DFT results

Crystal & Space group & Theory & WGP extinction ratio at 193 nm [dB] & Transmittance of the wire-grid polariser at a wavelength of 193 nm [%] \\
\hline
Th3Co2Sn7 & Cmmm & Meep, on r2SCAN & 17.7 & 34 \\
Cr$_{23}$C$_{6}$ & Fm-3m & Meep, on r2SCAN & 19.5 & 32 \\
YIrH$_{6}$ & R-3m & Meep, on r2SCAN with the gap of HSE06 & 27.8 & 28 \\
MgPd$_{7}$Au$_{4}$ & P4/mmm & Meep, on r2SCAN & 12.0 & 24 \\